DFT results

Formula  Space group  Theory  Result  experiment
triclinic C10H10O2  P-1, no. 2  r²SCAN+rVV10  elastic constant (C11) 28.2 GPa; elastic constant (C12) 5.0 GPa; elastic constant (C13) 22.6 GPa; elastic constant (C22) 18.8 GPa; elastic constant (C23) 3.9 GPa; elastic constant (C33) 50.1 GPa  -
cubic Sr2Pd6Ge  Fm-3m, no. 225  r2SCAN meta-GGA  field gradient Vzz (Sr) 0.00 ×10²¹ V/m²; field gradient Vzz (Pd) -4.76 ×10²¹ V/m²; field gradient's asymmetry (Pd) 0.00; quadrupole coupling size (Pd) 76.0 MHz; highest NQR line (Pd) 22.8 MHz; field gradient Vzz (Ge) 0.00 ×10²¹ V/m²  -
PbCl2-type ThS2  Pnma  LAK  formation energy -2.34 eV per atom  formation enthalpy = -626.3 kJ/mol (298 K)
PbIn2S4  Pnma  r2SCAN meta-GGA  electron Frohlich coupling 2.14; electron polaron binding 58 meV; hole Frohlich coupling 2.41; hole polaron binding 65 meV; mean longitudinal polar phonon 26 meV  -